Computed values

Sr<sub>2</sub>AuIn<sub>8</sub> (P4/mmm); DFT-r2SCAN; average Bader volume per Sr atom 19.1 Å³; average Bader volume per Au atom 26.5 Å³; average Bader volume per In atom 28.7 Å³
CsRbZrF<sub>6</sub> (P-31c); DFT-r2SCAN; average Bader volume per Cs atom 38.2 Å³; average Bader volume per Rb atom 27.0 Å³; average Bader volume per Zr atom 9.8 Å³; average Bader volume per F atom 18.7 Å³
MnRhZn<sub>2</sub> (I4/mmm); DFT-r2SCAN; average Bader volume per Mn atom 11.4 Å³; average Bader volume per Rh atom 18.2 Å³; average Bader volume per Zn atom 12.7 Å³
Ga<sub>3</sub>Sn<sub>2</sub> (R-3m); DFT-r2SCAN; average Bader volume per Ga atom 19.5 Å³; average Bader volume per Sn atom 27.1 Å³
K<sub>3</sub>Pb<sub>2</sub>NpS<sub>6</sub> (C2/m); r2SCAN+rVV10; average Bader volume per K atom 21.2 Å³; average Bader volume per Pb atom 24.9 Å³; average Bader volume per Np atom 18.4 Å³; average Bader volume per S atom 32.4 Å³
TlAgPbCl<sub>4</sub> (P2<sub>1</sub>/m); r2SCAN+rVV10; average Bader volume per Tl atom 30.9 Å³; average Bader volume per Ag atom 20.5 Å³; average Bader volume per Pb atom 23.3 Å³; average Bader volume per Cl atom 28.8 Å³
ThCoGa (P-62m); DFT-r2SCAN; average Bader volume per Th atom 22.1 Å³; average Bader volume per Co atom 16.4 Å³; average Bader volume per Ga atom 17.1 Å³
Ba3Zn3In8 (Immm); DFT-r2SCAN; average Bader volume per Ba atom 27.9 Å³; average Bader volume per Zn atom 22.3 Å³; average Bader volume per In atom 29.5 Å³